DFT results

r2SCAN gives fluorite-type H2La a magnetic moment of 0.00 μB/formula unit.
r2SCAN gives B2N2ThY (space group Pmma) a magnetic moment of 0.00 μB/formula unit.
r2SCAN gives Ge3In5 (space group P21/c) a magnetic moment of 0.00 μB/formula unit.
PBE gives BaFeSnTe4 (space group I-4) (remark: another spin order may be lower) a magnetic moment of 4.01 μB/formula unit.
r2SCAN predicts that Ga4Mn3Ni9 (space group Pm-3m) has a magnetic moment of 15.13 μB/formula unit.
PBEsol predicts that Co4Ge2Y (space group P42/mnm) has a magnetic moment of 0.00 μB/formula unit.
MVS gives AlNb2O8V (space group Cm) (remark: another spin order may be lower) a magnetic moment of 2.00 μB/formula unit.
r²SCAN+rVV10 gives Cs2PuI6 (space group Fm-3m) a magnetic moment of 0.00 μB/formula unit.
PBE+U gives CsMn2Na7O6 (space group C2/m) a magnetic moment of 0.00 μB/formula unit.
r²SCAN+rVV10 gives Cl6SrTi (space group R-3) a magnetic moment of 0.00 μB/formula unit.
r2SCAN predicts that LiSiB (space group Pnma) has a magnetic moment of 0.00 μB/formula unit.
revPBE gives Fe3GaO6 (space group R3) a magnetic moment of 5.00 μB/formula unit.
vdW-DF-cx predicts that HfRh3 (space group Pm-3m) has a magnetic moment of 0.00 μB/formula unit.
PBE+U gives As5Cs2Eu (space group Cmc21) a magnetic moment of 0.00 μB/formula unit.
r2SCAN predicts that CuHg2O6Te (space group C2/m) has a magnetic moment of 0.00 μB/formula unit.
r²SCAN+rVV10 gives Cs2NiO2 (space group I4/mmm) (remark: other calculations of this phase find no net moment) a magnetic moment of 2.0 μB/formula unit.
HSEsol predicts that Br3CsPb (space group P63mc) has a magnetic moment of 0.00 μB/formula unit.
PBEsol gives Cr4MoN5 (space group R-3m) (remark: another spin order may be lower) a magnetic moment of 10.27 μB/formula unit.
PBEsol gives SbFeO3 (space group R3c) a magnetic moment of 0.00 μB/formula unit.
r²SCAN+U+rVV10 predicts that BiBr6KNi (space group P312) has a magnetic moment of 0.00 μB/formula unit.
r2SCAN gives Fe3IrLa4Si4 (space group P-4m2) a magnetic moment of 0.00 μB/formula unit.
r2SCAN predicts that P2Pb2Se6 (space group R-3) has a magnetic moment of 0.00 μB/formula unit.